Computed values

Ti4CN3(01-15) surface in R-3m, outermost layer a half layer of Ti, subsurface N, Ti, N, Ti and C | r²SCAN | E_vac − EF: 2.74 eV
V2MgCu2O8 in C2/m | r2SCAN+U | E_f: -2.00 eV per atom